Calculations on tetragonal Ca1 Cd1 F4 (P4/mmm, tetragonal) with r²SCAN yield a mean linear thermal expansion coefficient at 300 K of 16.05 10⁻⁶/K, a mean Grüneisen parameter at 300 K of 1.796, a heat capacity at constant pressure at 300 K of 135.30 J/(mol K) and an entropy at 298.15 K of 147.00 J/(mol K). Calculations on B2 ScRh (Pm-3m) with PBEsol yield a mean linear thermal expansion coefficient at 300 K of 8.712 10⁻⁶/K, a mean Grüneisen parameter at 300 K of 1.691, a heat capacity at constant pressure at 300 K of 47.26 J/(mol K) and an entropy at 298.15 K of 62.08 J/(mol K). With PBEsol, we obtain for scheelite-type YVO4 a mean linear thermal expansion coefficient at 300 K of 6.524 10⁻⁶/K, a mean Grüneisen parameter at 300 K of 1.129, a heat capacity at constant pressure at 300 K of 112.26 J/(mol K) and an entropy at 298.15 K of 109.32 J/(mol K). Experiment gives YVO4 (I41/amd) a linear thermal expansion coefficient of 7.3 10⁻⁶/K. Experiment gives YVO4 (zircon, I41/amd) a heat capacity of 115 J/(mol K) (298 K). Calculations on cubic Bi1 In4 Sb3 (P-43m, cubic) with PBEsol yield a mean linear thermal expansion coefficient at 300 K of 5.005 10⁻⁶/K, a mean Grüneisen parameter at 300 K of 0.540, a heat capacity at constant pressure at 300 K of 194.48 J/(mol K) and an entropy at 298.15 K of 368.32 J/(mol K). With r²SCAN, we obtain for chalcopyrite MgSnAs2 (I-42d) a mean linear thermal expansion coefficient at 300 K of 4.538 10⁻⁶/K, a mean Grüneisen parameter at 300 K of 0.524, a heat capacity at constant pressure at 300 K of 93.24 J/(mol K) and an entropy at 298.15 K of 138.04 J/(mol K). Calculations on chalcopyrite CuInS2 (I-42d, tetragonal) with r²SCAN yield a mean linear thermal expansion coefficient at 300 K of 8.366 10⁻⁶/K, a mean Grüneisen parameter at 300 K of 1.006, a heat capacity at constant pressure at 300 K of 92.28 J/(mol K) and an entropy at 298.15 K of 133.32 J/(mol K). With PBEsol, we obtain for rhombohedral Pd2 Pt1 Te6 (R-3, rhombohedral) a mean linear thermal expansion coefficient at 300 K of 10.98 10⁻⁶/K, a mean Grüneisen parameter at 300 K of 1.284, a heat capacity at constant pressure at 300 K of 223.38 J/(mol K) and an entropy at 298.15 K of 371.79 J/(mol K). With PET-OMAD-S (machine-learned potential), we obtain for Al2H5F (C2) a mean linear thermal expansion coefficient at 300 K of 9.449 10⁻⁶/K, a mean Grüneisen parameter at 300 K of 0.394, a heat capacity at constant pressure at 300 K of 92.40 J/(mol K) and an entropy at 298.15 K of 75.352 J/(mol K). Calculations on rock-salt SnSe (Fm-3m) with PBEsol yield a mean linear thermal expansion coefficient at 300 K of 20.15 10⁻⁶/K, a mean Grüneisen parameter at 300 K of 2.184, a heat capacity at constant pressure at 300 K of 50.94 J/(mol K) and an entropy at 298.15 K of 93.82 J/(mol K). Experimentally, SnSe (Pnma) has a standard entropy of 86.2 J/(mol K) (298 K). Experimentally, SnSe (orthorhombic, Pnma) has a heat capacity of 12.7 cal/(mol K) (300 K). With PBEsol, we obtain for ordered Hf0.5Zr0.5O2 (I4_1/a, tetragonal) a mean linear thermal expansion coefficient at 300 K of 11.67 10⁻⁶/K, a mean Grüneisen parameter at 300 K of 2.347, a heat capacity at constant pressure at 300 K of 58.23 J/(mol K) and an entropy at 298.15 K of 59.04 J/(mol K). With PBEsol, we obtain for delafossite AgInO2 a mean linear thermal expansion coefficient at 300 K of 6.460 10⁻⁶/K, a mean Grüneisen parameter at 300 K of 0.980, a heat capacity at constant pressure at 300 K of 83.04 J/(mol K) and an entropy at 298.15 K of 106.60 J/(mol K). Calculations on chalcopyrite-type BeSiP2 with PBEsol yield a mean linear thermal expansion coefficient at 300 K of 3.542 10⁻⁶/K, a mean Grüneisen parameter at 300 K of 0.553, a heat capacity at constant pressure at 300 K of 75.00 J/(mol K) and an entropy at 298.15 K of 67.48 J/(mol K). With PBEsol, we obtain for chalcopyrite CdGeP2 (I-42d, tetragonal) a mean linear thermal expansion coefficient at 300 K of 4.958 10⁻⁶/K, a mean Grüneisen parameter at 300 K of 0.654, a heat capacity at constant pressure at 300 K of 89.40 J/(mol K) and an entropy at 298.15 K of 121.76 J/(mol K). Measurements on it find a linear thermal expansion coefficient of 3.2 10⁻⁶/K (300 K) and a standard entropy of 135.6 J/(mol K). With PBEsol, we obtain for cubic Cd1 Se4 Sn3 (Pm-3m, cubic) a mean linear thermal expansion coefficient at 300 K of 19.72 10⁻⁶/K, a mean Grüneisen parameter at 300 K of 2.151, a heat capacity at constant pressure at 300 K of 204.00 J/(mol K) and an entropy at 298.15 K of 366.88 J/(mol K). Calculations on cubic InN with PBEsol yield a mean linear thermal expansion coefficient at 300 K of 3.859 10⁻⁶/K, a mean Grüneisen parameter at 300 K of 0.745, a heat capacity at constant pressure at 300 K of 39.32 J/(mol K) and an entropy at 298.15 K of 45.84 J/(mol K). When InN (P63mc) is measured, the standard entropy is 10.4 cal/(mol K) (298.15 K). When InN (wurtzite, P63mc) is measured, the linear thermal expansion coefficient is 3.8 10⁻⁶/K (298 K) and the heat capacity is 41.2 J/(mol K) (300 K). Calculations on zircon-type ZrSiO4 with PBEsol yield a mean linear thermal expansion coefficient at 300 K of 2.745 10⁻⁶/K, a mean Grüneisen parameter at 300 K of 0.702, a heat capacity at constant pressure at 300 K of 100.98 J/(mol K) and an entropy at 298.15 K of 86.40 J/(mol K). In the lab, it shows a linear thermal expansion coefficient of 4.5 10⁻⁶/K (zircon, 298 to 1273 K, mean), a Grüneisen parameter of 0.99 (zircon, from thermal expansion, bulk modulus and specific heat, from elastic constants), a heat capacity of 101 J/(mol K) (zircon, 294 to 324 K) and a standard entropy of 84 J/(mol K) (zircon, 298 K).